With HSE06, we obtain for interstitial sulfur in monoclinic GeSeS (P21/c) a transition level above valence band (+1/0) of 0.28 eV and a transition level below conduction band (+1/0) of 2.33 eV.
With PBEsol, we obtain for tetragonal BeCd3Te4 (I-42m) (+2.25% shear strain between [100] and [001]) a calculated band gap of 1.2 eV.
Calculations on a monoclinic Ca2NiRuO6(20-1) slab (C2/m) (top layer half a plane of O, then half a plane of Ru, half a plane of O and Ca) with r2SCAN yield an outer atoms move out from slab middle (O) of -0.14 Å.
Calculations on monoclinic KAgPuCl5 (C2/c) with r2SCAN+rVV10 yield an electron density of states mass of 11 m_e, an effective density of conduction states at 300 K of 8.9e+20 per cm³, a distance to the next conduction band of its spin of 0.00 eV, a distance to the conduction bottom of the other spin of 1.60 eV, a hole density of states mass of 25 m_e and an effective density of valence states at 300 K of 3.1e+21 per cm³.
Calculations on Pb2Nb2O3(SeO3)4 (C2/c) with r2SCANh yield a formation energy of -1.6 eV/atom.
With HSE06, we obtain for a gallium substitutional on magnesium in tetragonal MgAg2GeO4 (I-4) (1 in 4) a calculated widest gap near the Fermi level of 1.681 eV and a calculated gap between filled and empty levels of 0.000 eV.
With r2SCAN with HSE06 band edges, we obtain for interstitial magnesium in monoclinic MgBe2S3 (Cc) (remark: further charges may be stable) a transition level below conduction band (+2/+1) of 0.96 eV, a transition level above valence band (+1/0) of 3.61 eV and a transition level below conduction band (+1/0) of 0.51 eV.
Calculations on an oxygen vacancy defect in tetragonal BaCu2O2 (I41/amd) with r2SCAN with HSE06 band edges (remark: further charges may be stable) yield a unpaired electrons (charge +1) of 1 and a unpaired electrons (charge 0) of 0.00.
With r2SCAN, we obtain for monoclinic potassium tetratitanate (C2/m) an electrons per atom (filled shells, K 3p) of 6.0, a band centre from the valence band top (filled shells, K 3p) of -11.38 eV, an electrons per atom (filled shells, Ti 3d) of 2.0, a band centre from the valence band top (filled shells, Ti 3d) of -2.65 eV, an electrons per atom (filled shells, O 2p) of 4.9 and a band centre from the valence band top (filled shells, O 2p) of -1.88 eV.
With r2SCAN+rVV10, we obtain for amorphous Ga23Te77 (remark: a learned potential made the glass; its conductivities tend to be high) a Cahill-Pohl minimum thermal conductivity at 300 K of 0.25 W/(m K), a Cahill-Pohl minimum thermal conductivity at high temperature of 0.25 W/(m K), a longitudinal speed of sound of 2.28 km/s and a transverse speed of sound of 1.27 km/s.
Calculations on hexagonal LaYCo8B2 (P6/mmm) with r2SCAN yield a mean Bader charge (La) of 1.34 e, a mean Bader charge (Y) of 1.67 e, a mean Bader charge (Co) of -0.25 e and a mean Bader charge (B) of -0.52 e.
Calculations on triclinic Cd2(PO4)(OH) (P-1) with r2SCAN yield a hole mass (at 5° from [1−11]) of 2.0 m_e, a hole mass (at 22° from b) of 3.7 m_e and a hole mass (at 13° from [10−1]) of 20 m_e.